Task: estimate the r²SCAN result for ordered Sr$_{0.5}$Ca$_{0.5}$CuGe in P$\bar{3}$m1.
Answer: logarithmic volume derivative of the magnetic moment -10.7 and hydrostatic bulk modulus 54.2 GPa